Crystal & Space group & Method & Result \\
\hline
La$_2$MnCo$_6$ & I4$_1$/amd & DFT-PBE & conventional cell volume (36 atoms) 551.2 Å³; volume per atom 15.31 Å³ \\
KInS & Cmcm & DFT (r2SCAN) & conventional cell volume 359.5 Å³; number of formula units Z 4; volume per atom 29.96 Å³ \\